CsI, neutral I vacancy, CsCl-type, charge 0, unpaired electrons: 1 by DFT (r2SCAN) (remark: this method missed its lab check) -> formation energy referenced to half an isolated I2 molecule 4.08 eV
Hf2RuB2 in P4/mbm by DFT (r2SCAN) -> unscreened Drude ħω_p 3.04 eV, lowest principal unscreened plasma frequency 2.17 eV, energy of the lowest-lying plasmon 20.38 eV, fraction of incident sunlight absorbed by an opaque specimen 46 %, T_vis of a 10 nm film 22 %, energy width ΔE of the hyperbolic window 0.00 eV
Sc4RuBi in C2/c by DFT (r2SCAN) -> Sc 3d partial density of states at the Fermi level per eV per Sc atom 0.84, Ru 4d partial density of states at the Fermi level per eV per Ru atom 0.13, Bi 6s partial density of states at the Fermi level per eV per Bi atom 0.012, Bi 6p partial density of states at the Fermi level per eV per Bi atom 0.13
EuPt in P6_3/mmc by hybrid DFT (HSE06) -> isotropic aggregate VS 1.570 km/s, Debye temperature from elastic constants 174.9 K
AgInGeSe4 in I-4, +1.5% [001] uniaxial strain by DFT (LDA) -> strain energy 0.602 meV per atom, stress along the uniaxial loading direction (positive for tension) 0.529 GPa
bcc rhodium metal by DFT (r2SCAN) (remark: doubtful) -> density of states within about 0.2 eV of the Fermi energy 1.501 states/eV per atom, largest local magnetic moment (spin contribution) 0.780 μB
Ca2Al3Si in P6/mmm by DFT (r2SCAN) -> formation enthalpy -0.4 eV/atom
Bi12HfO20 in I23 by DFT-PBEsol -> calculated VBM–CBM gap 2.1 eV
CsK3Au2H6 in P-3m1 by DFT (r2SCAN) -> electric field gradient Vzz at Cs -9.18 ×10²¹ V/m², EFG asymmetry parameter η at the Cs site 0.00, Cs NQCC (absolute value) 0.762 MHz, highest pure quadrupole resonance frequency of cesium 0.163 MHz, electric field gradient Vzz at H 0.94 ×10²¹ V/m², EFG asymmetry parameter η at the H site 0.21
TiTaCSe2 in P3m1 by BEEF-vdW -> lowest zone-center optical phonon frequency (negative if imaginary) 94.47 cm-1
KNa2BS3 in Pmmn by r2SCAN+rVV10 shifted to the HSE06 gap -> direct optical absorption onset E_onset at 1 μm⁻¹ 4.36 eV, calculated absorption onset relative to the band gap 0.83 eV, direct optical absorption onset E_onset at 10 μm⁻¹ 4.61 eV, direct-transition absorption coefficient α(589 nm) 0.00 per μm, limiting efficiency of a 0.5-micrometre-thick solar cell based on the direct absorption spectrum 0.0 %
amorphous Sc17.8Zr10.9Hf7.6O63.7 by r2SCAN+rVV10 (remark: a learned potential made the glass; this method failed its lab check; its conductivities tend to be low) -> kAF (T = 300 K) 1.02 W/(m·K), thermal diffusivity at room temperature 0.401 mm²/s
NbFe3Al2 in C2/m by DFT (r2SCAN) -> K0 123 GPa
Mg3Sn7 in C2/m by DFT (r2SCAN) -> elastic tensor component C46 3.5 GPa
amorphous In22.1Zn9.7Sn8.5O59.8 by r2SCAN+rVV10 (remark: a learned potential made the glass; this method failed its lab check; its conductivities tend to be low) -> kAF (T = 300 K) 0.782 W/(m·K), thermal diffusivity at room temperature 0.307 mm²/s
MgInAlO4 in Imma by MACE-MPA-0 (machine-learned potential) -> lowest zone-center optical phonon frequency (negative if imaginary) 100.7 cm-1